Q: What does WC give for Co3Ru3Ge2Si (space group P-62m) (remark: another spin order may be lower)?
A: The magnetic moment is 5.62 μB/formula unit.

Q: What does r2SCAN+U+rVV10 give for RbCoO2 (space group P21/c, #14)?
A: The net moment per formula unit is 0.00 μB.

Task: estimate the r2SCAN+U result for Mg2NiO3 (space group C2/m, #12).
Answer: magnetic moment per formula unit 0.00 μB

Q: What does hybrid DFT (HSE06) give for Mn2GaAl(AsO4)4 (space group C2, #5) (remark: the magnetic order is undecided)?
A: The total spin moment is 8.00 μB/formula unit.

Q: What does DFT (LDA) give for La2NiVO6 (space group R-3)?
A: The total spin moment is 1.00 μB/formula unit.

Q: What does HSEsol give for ilmenite-type magnesium metatitanate?
A: The net moment is 0.00 μB/formula unit.

Q: What does DFT (r2SCAN) give for Pt2InAl2 (space group P-3m1)?
A: The total magnetization is 0.00 μB per formula unit.

Task: estimate the r2SCAN+rVV10 result for Cs2CaMgCl6 (space group Fm-3m, #225).
Answer: magnetic moment 0.00 μB per formula unit

Q: What does DFT (LDA) give for FeBe4B (space group R3m, #160) (remark: the magnetic order is undecided)?
A: The net moment is 0.35 μB/formula unit.

Q: What does DFT (LDA) give for NiTiSb2O8 (space group Cmmm, #65) (remark: another spin order may be lower)?
A: The total magnetic moment is 2.00 μB/formula unit.

Q: What does DFT (r2SCAN) give for BaAg2Zn (space group P4mm)?
A: The net moment is 0.00 μB/formula unit.

Q: What does r2SCAN+rVV10 give for RuIrSe4 (space group P21/m, #11)?
A: The total spin moment is 0.00 μB/formula unit.